1. ZnAlON in P3m1, temperature: 300: DFT-HSE06 largest principal value of the lattice thermal conductivity tensor at 300 K (HSE06, phonon BTE) 65.98 W/m-K, isotopically pure mean κ_L at 300 K (HSE06, BTE) 64.92 W/m-K, relative contribution of four-phonon processes to the scattering of heat-carrying modes at 300 K, from the Boltzmann transport equation with HSE06 5.4 %, MFP below which phonons contribute 50% of κ_lat at 300 K (HSE06, BTE) 181.8 nm, κ_lat (a axis, 300 K, HSE06 BTE) 65.98 W/m-K, κ_L along b at 300 K (BTE, HSE06) 65.98 W/m-K
2. LuBiO4 in C2/c: DFT-r2SCAN average LO phonon energy 50 meV
3. LiAg2PuO4 in P2/m: r²SCAN+U energy above hull (E_hull) 44 meV atom⁻¹, mass per unit volume 7.65 g/cc
4. Ca3Sn5 in Cmcm: DFT-r2SCAN Θ_D (elastic) 211.2 K
5. Fr2PaF6 in P-3m1: DFT-r2SCAN net magnetization 0.11 μB per atom
6. Mg2HgZnTe4 in Pm, I atom occupying a Te lattice site (next to 1 Hg, 1 Mg and 2 Zn), 1/16 substitution: PET-OMat-S (machine-learned potential) ΔE_sub 0.09 eV
7. KTl2OsCl8 in P2/m, recoil-free γ-ray resonance absorption by osmium-189: r²SCAN+rVV10 Os Mössbauer isomer shift with respect to the ¹⁸⁹Ir source 0.51 mm/s
8. LaAgO3 in Pbcm: DFT-r2SCAN m_e*[001] 1.5 mₑ, a-axis electron effective mass 4.5 mₑ, m_e*[010] 21 mₑ
9. BaLaMg2 in P4/mmm: DFT-r2SCAN CIELAB lightness 80, colour parameter a* -5, CIELAB b* 8, colour coordinate C* (CIELAB) 9
10. Rh2ZrSn in I4/mmm: DFT-r2SCAN CIELAB lightness 78, colour parameter a* -3, CIELAB b* 0.00, colour coordinate C* (CIELAB) 3
11. Ni3N in P6322: DFT-r2SCAN V_zz(Ni) 7.35 ×10²¹ V/m², η_Q(Ni) 0.26, absolute value of the nuclear quadrupole coupling constant of nickel 28.8 MHz, highest NQR transition frequency for Ni 14.6 MHz, V_zz(N) 0.44 ×10²¹ V/m², η_Q(N) 0.00
12. Pd2Zn3 in P-3m1: PET-OMat-S (machine-learned potential) (remark: without LO-TO splitting) maximum zone-center phonon frequency (no LO-TO splitting) 207 cm^-1